DFT results

MoSn₂S₄Se₂ in C2/m / rev-vdW-DF2 / cell volume V (Z = 2) 404.4 Å³
BeF₂ in P4₂/nmc / r2SCAN0 / cell volume V (Z = 10) 285.6 Å³
Si₈BC₈P in P3m1 / r2SCAN+rVV10 / cell volume V (18 atoms) 189.0 Å³
MgScAlO₄ in P2/m / DFT-PBE / cell volume V 154.3 Å³ / number of atoms in the cell 14 / volume per atom 11.02 Å³
ZrSiS in P4/nmm / PET-OMAD-S (machine-learned potential) / cell volume V (Z = 2) 99.38 Å³
AgCuN in P6̄m2 / PET-OMAD-S (machine-learned potential) / cell volume V (Z = 1) 39.59 Å³
NH₄LiBeF₄ in Pna2₁ / DFT-r2SCAN / cell volume V (Z = 4) 397.8 Å³ / volume per atom 9.040 Å³
Nb₂Ag in Fmmm / DFT-r2SCAN / cell volume V 211.3 Å³ / number of formula units Z 4